DFT results

PBEsol gives Cu₃SrZn₂ (P6/mmm) an atomic volume of 16.3 A^3/atom.
r²SCAN predicts that RbGdBeF6 (P21/m) has an effective valence band density of states (300 K) of 6.6e+20 per cm³, a VB1–VB2 splitting in the spin channel of the VBM of 0.00 eV and a ΔE to VB top of opposite spin of 0.29 eV.
r²SCAN gives ordered Rb₀.₅K₁.₅MgSb (P4mm) (remark: the magnetic order is undecided) a net magnetic moment μ of 0.00 μ_B/atom.
PBEsol predicts that Ti5C2N3 (Immm) has an a-axis length of 2.998 Å, a length of lattice vector b of 4.238 Å, a lattice constant c of 14.99 Å, a theoretical density of 5.323 g/cm^3, a mean nearest-neighbour (NN) spacing of 2.107 Å and a mean bond length at the C site for 6-fold coordination of 2.116 Å.
r²SCAN+rVV10 gives Ba2ZrSe4 (I4/mmm) a formation energy relative to the convex hull of 47 meV per atom, a cohesive energy of the solid of 5.08 eV/atom and a theoretical density of 5.18 g/cm^3.
r²SCAN+rVV10 predicts that the (100) surface plane of B1 sodium bromide (outermost layer NaBr, subsurface NaBr) has a calculated surface gap of 4.99 eV.
r²SCAN+U predicts that B₂FeMnO₆ (P1̄) has a shear modulus G of 92.5 GPa, an E-modulus of 236 GPa, a Poisson's ratio (μ) of 0.28, a theoretical density of 4.20 g/cm^3, a modulus of hydrostatic compression of 168 GPa and an A^U of 0.67.
AM05 predicts that magnesium germanium nitride (R3m) (uniaxial [0001] strain of +0.5%) has an energy difference ΔE with respect to the unstrained lattice of 0.332 meV per atom and a σ_uniaxial (tensile > 0) of 1.358 GPa.
r²SCAN+rVV10 with HSE06 band edges gives Moᵢ in ordered W₀.₅Mo₀.₅S₂ (P3̄m1) (growth conditions most conducive to defect formation) an E_form at the VBM (q = +1) of 3.64 eV, an E_form at the VBM (q = 0) of 4.76 eV and an E_form at the VBM (q = -1) of 6.13 eV.
r²SCAN predicts that ordered HgS₀.₄Se₀.₄Te₀.₂ (R3m) has a lowest ω_opt(Γ) (< 0 if imaginary) of 13.65 cm⁻¹.
PBEsol gives Ba₃Ca₂F₆Sr (C2/m) a bulk elastic modulus of 40 GPa.
HSE06 gives Ge₂PbSi (C2/m) (remark: without LO-TO splitting) a maximum zone-center phonon frequency (no LO-TO splitting) of 383 cm⁻¹.
r²SCAN+rVV10 predicts that Cs2PtSb2 (Cmcm) has an atomic volume of 38.4 A^3/atom.
r²SCAN + SOC gives CB electrons in Cu₂O₄ScY (P3̄m1) a S (900 K, doping 1e+18 cm⁻³) of -746 uV/K, a S (900 K, doping 1e+19 cm⁻³) of -548 uV/K, a S (900 K, doping 1e+20 cm⁻³) of -351 uV/K and a S (900 K, doping 1e+21 cm⁻³) of -164 uV/K.
r²SCAN predicts that Ac₂NpO₈U (P1̄) has an effective valence band density of states (300 K) of 1.3e+21 per cm³, a VB1–VB2 splitting in the spin channel of the VBM of 0.47 eV and a ΔE to VB top of opposite spin of 1.84 eV.
r²SCAN gives thallium(I) oxalate (P2₁/c) a band center of the strongest IR absorption of 1579 cm⁻¹, a maximum IR mode intensity of 2476 km/mol, a sum of IR intensities of 4448 km/mol and a wavenumber of the highest-lying longitudinal polar phonon of 1648 cm⁻¹.